Computed values

Calculations on LuO3Rh (Pnma) with r2SCAN yield an electron Frohlich coupling of 2.51, an electron polaron binding of 105 meV, an electron polaron mass of 5.8 m_e and a mean longitudinal polar phonon of 41 meV.

Calculations on substitutional Te on the Si site in amorphous O45.45Si36.36N18.18 (mean over sites) with HSE06 (remark: this method missed its lab check in oxides; a learned potential made the glass; HSE06 spreads holes too much in silica) yield a vertical level above valence band (charge +2 to +1) of 1.59 eV, a vertical level below conduction band (charge +2 to +1) of 3.92 eV, a vertical level above valence band (charge -1 to 0) of 2.14 eV and a vertical level below conduction band (charge -1 to 0) of 3.31 eV.

Calculations on CoIrLa6Pt2 (R3) with HISS yield a density of states within about 0.4 eV of the Fermi level of 0.607 states/eV per atom.

In the lab, CeOs4P12 (Im-3) shows an optical gap of 0.3 eV (filled skutterudite, optical). Calculations on skutterudite CeOs4P12 with HSE06 yield a calculated band gap of 0.00 eV.

Calculations on Sb3Se2TeY6 (C2/m) with r2SCAN+rVV10 yield a field gradient Vzz (Te) of -4.45 ×10²¹ V/m², a field gradient's asymmetry (Te) of 0.95, a field gradient Vzz (Se) of -2.61 ×10²¹ V/m² and a field gradient's asymmetry (Se) of 0.52.

With r2SCAN, we obtain for Ir6LaSn4 (P-6m2) an electrons per atom (filled shells, Sn 5s) of 1.3, a band centre from the Fermi level (filled shells, Sn 5s) of -8.49 eV, an electrons per atom (filled shells, Sn 5p) of 2.6 and a band centre from the Fermi level (filled shells, Sn 5p) of -4.16 eV.

With r2SCAN, we obtain for B2Ru5Sc2V (P4/mbm) an energy of formation of -0.62 eV per atom.

Calculations on LaCoAl4 (Cmcm) with r2SCAN yield a bulk modulus of 87 GPa.

Calculations on Ruddlesden-Popper Al2O7Sm2Sr with r2SCAN (remark: without LO-TO splitting) yield a top optical phonon of 721 cm⁻¹.

Calculations on Al2As2O7Ra (R32) with r2SCAN yield a mean Bader charge (Ra) of 1.74 e, a mean Bader charge (Al) of 2.57 e, a mean Bader charge (As) of 1.77 e and a mean Bader charge (O) of -1.49 e.

With PBEsol, we obtain for Ni2O8PSb (Imm2) an energy of formation of -1.27 eV per atom.

Calculations on substitutional Se on the Sb site in half-Heusler NiSbY with r2SCAN with HSE06 band edges yield a transition level above valence band (+1/0) of 0.41 eV and a transition level below conduction band (+1/0) of 0.03 eV.

With PET-MAD-S 1.6 (machine-learned potential), we obtain for AgCsPo (P4/nmm) (remark: without LO-TO splitting) a top optical phonon of 89 cm⁻¹.

Calculations on BaNi4P2 (R-3m) with r2SCAN yield a reflectance (450 nm) of 38 %, a reflectance (550 nm) of 46 %, a reflectance (633 nm) of 55 % and a reflectance (650 nm) of 55 %.

Calculations on AuPt4Y (F-43m) with r2SCAN yield a superconducting temperature at other mu star (0.10) of 1.2 K and a superconducting temperature at other mu star (0.16) of 0.48 K.

Calculations on CB electrons in B2ReTi2 (P4/mbm) with HSE06+SOC yield a Seebeck coefficient at 300 K (doping 1e+18 per cm³) of 7 μV/K, a Seebeck coefficient at 300 K (doping 1e+19 per cm³) of 7 μV/K, a Seebeck coefficient at 300 K (doping 1e+20 per cm³) of 7 μV/K and a Seebeck coefficient at 300 K (doping 1e+21 per cm³) of 6 μV/K.

Calculations on K2NiF4-type Rb2ZnF4 (I4/mmm) with HSE06 yield a mean electron mass of 0.48 electron masses.

With vdW-DF, we obtain for CaMgMo2N6 (P1) (+1% biaxial strain in the (010) plane) a mean electron mass of 0.76 electron masses.

With r2SCAN+D3(BJ), we obtain for W substituting for Ge in Zr3GeO8 (I-42m) (1 in 4) a net spin moment of the cell of 2 μB and a largest spin moment on one atom of 0.984 μB.

With HSE06, we obtain for Al2C3V5 (R-3m) (+1.5% shear strain between [1-100] and [11-20]) a density of states within about 0.2 eV of the Fermi level of 0.373 states/eV per atom, an energy relative to the unstrained cell of 1.311 meV/atom and a shear stress of 2.452 GPa.

Calculations on LiCuMnO4 (Imma) with r2SCAN+U yield an energy above hull of 0.0 meV/atom and a density of 4.62 g/cm³.

With r2SCAN+U, we obtain for CrO6PuZn (P-31c) a volume of 11.4 Å³ per atom.

Calculations on substitutional Sn on the Hf site in amorphous O62.5Al25Hf12.5 (mean over sites) with HSE06 (remark: this method failed its lab check; a learned potential made the glass) yield a transition level above valence band (0/-1) of 4.31 eV, a transition level below conduction band (0/-1) of 1.42 eV, a transition level above valence band (-1/-2) of 3.58 eV, a transition level below conduction band (-1/-2) of 2.15 eV, a transition level above valence band (0/-2) of 3.94 eV and a transition level below conduction band (0/-2) of 1.79 eV.

Calculations on FeMnP2Zr (I-4m2) with r2SCAN yield an electrons per atom (filled shells, P 3p) of 3.5 and a band centre from the Fermi level (filled shells, P 3p) of -5.56 eV.